DFT results

r²SCAN run on Ni2AgS4 in P2/m, at 6 GPa finished: density of states within about 0.4 eV of the Fermi level = 0.351 states/eV per atom
r²SCAN run on Sc2Pd8Te in #123 finished: absorption of a small sphere in water (400 to 700 nm) = 11 μm²/μm³, absorption of a small sphere in water (700 to 1350 nm) = 3.1 μm²/μm³
r²SCAN run on CdGeAsP in #24, at a temperature of 600 K finished: median free path (heat carriers) = 100 nm, median speed (heat carriers) = 2.3 km/s, median lifetime (heat carriers) = 40 ps
r²SCAN run on NbMnFe in #74 finished: shear modulus = 95.1 GPa, Young's modulus = 235 GPa, Poisson ratio = 0.23, density = 8.17 g/cm³, hydrostatic bulk modulus = 147 GPa, universal anisotropy index = 0.06
r²SCAN run on rock-salt YbO finished: elastic constant (C11) = 295 GPa, elastic constant (C12) = 50.8 GPa, elastic constant (C44) = 81.1 GPa
the study of adsorption in HSE06 (starting from r2SCAN's structures) run on BaAl2ZrO6 (001) in #2 finished: adsorption energy of F by HSE06 = 2.40 eV
r2SCAN+rVV10 run on CsBa2At5 in Immm finished: quadrupole coupling size (Ba) = 23.7 MHz, highest NQR line (Ba) = 13.2 MHz
HISS run on Nb2NiSb in #11 finished: calculated band gap = 0.0 eV
DD-RSH-CAM run on α-AlF3 in #167, W_i defect (remark: further charges may be stable) finished: transition level above valence band (+2/+1) = 9.92 eV, transition level below conduction band (+2/+1) = 5.71 eV, transition level above valence band (+1/0) = 11.21 eV, transition level below conduction band (+1/0) = 4.43 eV, transition level above valence band (0/-2) = 12.72 eV, transition level below conduction band (0/-2) = 2.92 eV
r²SCAN run on Li2SrTa2O7 in #63, at a temperature of 300 K finished: lattice thermal conductivity = 4.3 W/(m K), isotopically pure lattice thermal conductivity = 4.3 W/(m K), lattice thermal conductivity in 100 nm grains = 3.5 W/(m K), lattice thermal diffusivity = 1.6 mm²/s, isochoric heat capacity = 2.74 MJ/(m³ K), heat capacity weighted anharmonic linewidth percent of frequency = 3.9
r2SCAN with HSE06 band edges run on Sr2GaGeN in #11, Li_Sr defect, 2e (0.2, 0.25, 0.97), under optimal growth conditions for forming this defect finished: formation energy with Fermi level at valence band top (charge 0) = 1.43 eV, formation energy with Fermi level at valence band top (charge -1) = 1.43 eV
r²SCAN run on Mn2Fe(CN)6 in #162, Mg_i defect (remark: with one Mn atom pushed out of its site, with the framework broken) finished: binding energy of one added Mg atom = -0.42 eV